DFT results

| crystal | functional | separation work [J/m^2] | grain boundary segregation energy [eV per solute] | GB embrittlement potency [eV per solute] |
|---|---|---|---|---|
| copper Σ5(310) tilt boundary with nickel and zirconium impurities | VASP (PBEsol) | 3.91 | -1.11 | -0.655 |